{"compound": "WTi4Sc3N8", "space_group": "R-3m", "method": "r2SCAN meta-GGA", "N(E_F) [per eV per atom]": 0.37}
{"compound": "V2GaO4", "space_group": "I41/amd", "method": "r2SCAN+U", "N(E_F) [per eV per atom]": 0.13}